Computed values

HSE06 gives triclinic Cu8Ti15GeO40 (space group P1) (remark: the magnetic order is undecided) a net magnetic moment of 0.00 μB/formula unit.
LDA+U predicts that rhombohedral ScBi2FeO6 (space group R-3) (remark: another spin order may be lower) has a net magnetic moment of 5.0 μB/formula unit.
HSE06 predicts that orthorhombic SnGe3B12 (space group Ima2) has a net moment per formula unit of 0.00 μB.
revPBE+D3 gives Y2C electride (space group R-3m) a total spin moment per formula unit of 0.40 μB.
B3LYP gives triclinic TlCu16Al15Te16S16 (space group P1) a total magnetization of 0.00 μB per formula unit.
r²SCAN+rVV10 gives monoclinic ZnSi3P4 (space group P2/m) a net magnetic moment of 0.00 μB/formula unit.
r²SCAN+rVV10 gives orthorhombic Rh2Si (space group Pnma) a magnetic moment of 0.00 μB per formula unit.
PBE predicts that EuZnSiS4 (space group Ama2) has a net magnetic moment of 7.0 μB/formula unit.
r²SCAN+rVV10 predicts that cubic Ba3PbS4 (space group Pm-3m) has a total spin moment per formula unit of 0.00 μB.
r²SCAN+rVV10 gives rock-salt BaSe a total spin moment of 0.00 μB/formula unit.
r2SCAN gives Cr3Mn5O12 (space group R-3) (remark: another spin order may be lower) a M_tot per f.u. of 29.0 μB.
r2SCAN gives HfTi2S6 (space group R-3) a total magnetization of 0.00 μB per formula unit.
r²SCAN+rVV10 gives Gd2SnBr2 (space group P-3m1) a total magnetic moment per formula unit of 0.00 μB.
BLYP+U predicts that orthorhombic K2V2Br5Cl (space group Amm2) (remark: not the ground state) has a net magnetic moment of 6.0 μB per formula unit.
LDA predicts that tetragonal IrCo4 (space group I4/m) has a magnetic moment of 5.16 μB/formula unit.
r²SCAN+rVV10 predicts that Sr4Th8Sn3Bi4Sb5 (space group P3m1) has a magnetic moment of 0.00 μB per formula unit.
PBE gives CaY2Pt (space group Pnma) a net magnetic moment of 0.00 μB/formula unit.
TPSS predicts that tetragonal BiCrO3 (space group P4mm) (remark: not the ground state) has a magnetic moment of 3.00 μB per formula unit.
HSE06 gives monoclinic Nb2TiVO8 (space group Cm) (remark: another spin order may be lower) a total magnetic moment of 2.22 μB per formula unit.
r²SCAN+U gives monoclinic RbFeScF6 (space group C2) a total magnetic moment of 4.00 μB/formula unit.
rev-vdW-DF2 predicts that orthorhombic YSn2 (space group Cmcm) has a total spin moment of 0.00 μB per formula unit.
r2SCAN predicts that Mn2CrGeS6 (space group R3) has a net moment of 10.41 μB/formula unit.
HSE06 predicts that L12 CoPt3 has a magnetic moment of 3.16 μB per formula unit.
PBE gives cubic SrCaFeNbO6 (space group F-43m) (remark: not the ground state; doubtful) a total magnetic moment per formula unit of 4.88 μB.